{"formula": "AuBaSF", "sg": "Cmme", "xc": "DFT (r2SCAN)", "electron mass (along a) [m_e]": 0.26, "electron mass (along b) [m_e]": 1.1, "electron mass (along c) [m_e]": 1.7}